With r2SCAN with spin–orbit coupling, we obtain for holes in zinc-blende GaSb (F-43m) (remark: The undoped crystal's own electrons and holes change the coefficient by 10 μV/K or more up to 10¹⁸ per cm³ at 600 K and up to 10¹⁹ at 900 K, and the second set's often at heavier doping and lower temperature too. Those values, of which some even have their sign reversed, hang on the gap, and on giving electrons and holes the same relaxation time. r2SCAN usually makes a gap too narrow. HSE06 gives these bands a gap of 0.66 eV) a highest power factor over relaxation time (with a coefficient of at least 100 microvolt per K, 300 K) of 4.0 ×10¹⁰ W/(m K² s), a highest power factor over relaxation time (with a coefficient of at least 100 microvolt per K, 600 K) of 13 ×10¹⁰ W/(m K² s) and a highest power factor over relaxation time (with a coefficient of at least 100 microvolt per K, 900 K) of 31 ×10¹⁰ W/(m K² s). With r2SCAN+rVV10, we obtain for YSeI (#59) a hole density of states mass of 1.6 m_e, an effective density of valence states at 300 K of 4.9e+19 per cm³ and a distance to the next valence band of 0.01 eV. With r2SCAN meta-GGA, we obtain for Pt2Ge2TeSe (#4) a volume of 19.7 Å³/atom. With r2SCAN meta-GGA, we obtain for BaZn3As3 (#223) a field gradient Vzz (Ba) of 0.00 ×10²¹ V/m², a field gradient Vzz (Zn) of -3.07 ×10²¹ V/m², a field gradient's asymmetry (Zn) of 0.00, a quadrupole coupling size (Zn) of 9.06 MHz, a highest NQR line (Zn) of 2.72 MHz and a field gradient Vzz (As) of 10.5 ×10²¹ V/m².